PET-OMat-S (machine-learned potential) run on Co8Sn in I4/mmm finished: volume of the conventional unit cell = 213.1 Å³, number of atoms in the cell = 18
LDA run on IrGe in Pnma finished: cell volume = 120.9 Å³, number of atoms in the cell = 8